Simulation summary

LDA gives monoclinic GaInAl2N4 [Pm] a volume of the conventional unit cell of 92.75 Å³, a number of atoms in the cell of 8 and a volume per atom of 11.59 Å³.

r²SCAN gives hexagonal Ir3Re [P6_3/mmc] a unit cell volume (8 atoms) of 114.0 Å³.

r²SCAN predicts that rhombohedral NbScN2 [R-3m] has a unit cell volume (hexagonal axes, 12 atoms) of 130.7 Å³.

r²SCAN predicts that BaC7 [Cmmm] has a unit cell volume of 399.4 Å³, a number of formula units Z of 4 and a volume per atom of 12.48 Å³.

r²SCAN-L predicts that trigonal SiGe [P-3m1] has a unit cell volume of 170.6 Å³ and a number of formula units Z of 4.

r²SCAN gives KVO3 [Pbcm] a unit cell volume of 313.4 Å³ and a number of atoms in the cell of 20.

r²SCAN+rVV10 predicts that rhombohedral HfBaAs2 [R-3m] has a cell volume V (hexagonal axes, 12 atoms) of 315.1 Å³.

r²SCAN predicts that Al7PBi2Sb4 [R3m] has a cell volume (hexagonal axes) of 1212 Å³ and a number of formula units Z of 3.

PET-OMat-S (machine-learned potential) gives Fe12Mn3Ni [Pm-3m] a unit-cell volume of 181.0 Å³ and a number of atoms in the cell of 16.

HSE06+D3 gives rhombohedral Pb2Li2Te3 [R-3m] a cell volume V (hexagonal axes, 21 atoms) of 584.9 Å³.

r²SCAN gives tetragonal Au3BaGe [P4/nmm] a unit cell volume (10 atoms) of 235.0 Å³.

r²SCAN gives cubic NbScMg2O6 [Fm-3m] a unit-cell volume of 500.2 Å³ and a number of atoms in the cell of 40.